First-principles data

compound; symmetry; system; functional; remark; result
In2Te2S; Imm2; at 300 K; r2SCAN+rVV10; -; "lattice thermal conductivity 2.9 W/(m K); isotopically pure lattice thermal conductivity 3.0 W/(m K); lattice thermal conductivity in 100 nm grains 2.0 W/(m K); lattice thermal diffusivity 2.4 mm²/s; isochoric heat capacity 1.21 MJ/(m³ K); heat capacity weighted anharmonic linewidth percent of frequency 1.9"
InZnMg2(102); P4/mmm; top layer Mg, then ZnIn; r2SCAN; -; outer atoms move out from slab middle (Mg) 0.01 Å
HfZr2; P6/mmm; -; r2SCAN; -; bulk modulus 104 GPa
LiSr2NTe; P4/mmm; -; PBEsol; -; bulk modulus 50 GPa
cubic VBaO3; -; O 1s, reference: IrO2, in space group 136; r2SCAN; -; "binding energy from the Fermi level 528.76 eV; binding energy shift -1.24 eV; initial state part of the shift -1.44 eV; screening part of the shift 0.20 eV"
Zr3Se2Te4; P-3m1; (0001) in-plane biaxial strain of -0.75%; HSE06+D3(BJ); -; "density of states within about 0.2 eV of the Fermi level 0.216 states/eV per atom; energy relative to the unstrained cell 0.934 meV/atom; mean in-plane stress, positive in tension -0.744 GPa"
glassy O-Zr-Al (18.2 at.% Zr and 18.2 at.% Al, balance O); -; N_O, mean across sites, Fermi energy at the valence band edge, with molecular N2 and molecular O2 as reference states; HSE06; "this method failed its lab check; a learned potential made the glass"; "formation energy (charge +1) 3.01 eV; formation energy (charge 0) 5.44 eV; formation energy (charge -1) 7.34 eV"
K2YScO4; R-3m; -; an optimally tuned hybrid with spin-orbit coupling; -; theoretical band gap 6.4 eV